Simulation summary

compound & symmetry & case & theory & remark & result \\
\hline
Ta$_{4}$Ru & I4/m, tetragonal & - & PBEsol+DMFT & - & electronic specific-heat coefficient γ 7.325 mJ/(mol K²) \\
Ti$_{5}$Ni$_{4}$In & P4/m, tetragonal & - & DFT-r2SCAN & - & ΔE$_{hull}$ 26 meV/atom; E$_{coh}$ per atom 4.80 eV per atom; N(E$_{F}$) 0.78 per eV per atom; γ$_{band}$ 18.3 mJ/(mol K²); crystallographic density D$_{x}$ 6.73 g/cm^3 \\
CuAlSe$_{2}$ & R3m, rhombohedral & - & DFT-r2SCAN & - & entropy of lattice vibrations at 50 K 21.6 J/(mol K); entropy of lattice vibrations at 100 K 53.6 J/(mol K); entropy of lattice vibrations at 200 K 105.2 J/(mol K); entropy of lattice vibrations at 298 K 140.8 J/(mol K); entropy of lattice vibrations at 600 K 207.6 J/(mol K); entropy of lattice vibrations at 1000 K 258.0 J/(mol K) \\
BaAgAl$_{3}$ & I4mm, tetragonal & - & DFT-r2SCAN & - & ΔE$_{hull}$ 25 meV/atom; E$_{coh}$ per atom 3.41 eV per atom; N(E$_{F}$) 0.43 per eV per atom; γ$_{band}$ 5.05 mJ/(mol K²); crystallographic density D$_{x}$ 4.61 g/cm^3 \\
La4Y3ScTe8 & R-3m & - & r2SCAN+rVV10 & - & ΔE$_{hull}$ 25 meV/atom; E$_{coh}$ per atom 5.05 eV per atom; N(E$_{F}$) 0.63 per eV per atom; γ$_{band}$ 23.7 mJ/(mol K²); crystallographic density D$_{x}$ 6.37 g/cm^3; spin-orbit-corrected formation energy per atom -1.650 eV per atom \\
U$_{4}$Re$_{7}$Si$_{6}$ & Im$\bar{3}$m, cubic & - & DFT-r2SCAN & - & entropy of lattice vibrations at 50 K 46 J/(mol K); entropy of lattice vibrations at 100 K 163 J/(mol K); entropy of lattice vibrations at 200 K 369 J/(mol K); entropy of lattice vibrations at 298 K 515 J/(mol K); entropy of lattice vibrations at 600 K 796 J/(mol K); entropy of lattice vibrations at 1000 K 1010 J/(mol K) \\
Hf2MnRu & Fm-3m & - & PBEsol+DMFT & - & electronic specific-heat coefficient γ 18.400 mJ/(mol K²) \\
Sr$_{2}$Pd$_{4}$Zn$_{5}$ & Fmmm, orthorhombic & - & DFT-r2SCAN & - & ΔE$_{hull}$ 26 meV/atom; E$_{coh}$ per atom 3.04 eV per atom; N(E$_{F}$) 0.29 per eV per atom; γ$_{band}$ 7.6 mJ/(mol K²); crystallographic density D$_{x}$ 7.18 g/cm^3 \\
LaAgGa & Imm2 & - & DFT-r2SCAN & - & ΔE$_{hull}$ 0.0 meV/atom; E$_{coh}$ per atom 3.78 eV per atom; N(E$_{F}$) 0.44 per eV per atom; γ$_{band}$ 3.15 mJ/(mol K²); crystallographic density D$_{x}$ 7.43 g/cm^3 \\
CaMgCo$_{4}$ & F$\bar{4}$3m, cubic & - & PBEsol+DMFT & - & electronic specific-heat coefficient γ 123.84 mJ/(mol K²) \\
FeIr2Cd3 & P4/mmm & on the lattice of FeIr2Al3 & PBEsol+DMFT & - & electronic specific-heat coefficient γ 66.18 mJ/(mol K²) \\
a-SiC$_{6.5}$N$_{0.833}$ (2.851 g/cc) & - & - & r2SCAN+rVV10 & a learned potential made the glass; the alloy has partly unmixed & vibrational entropy (300 K) 0.750 k_B per atom; E$_{ZPE}$ 151 meV/atom \\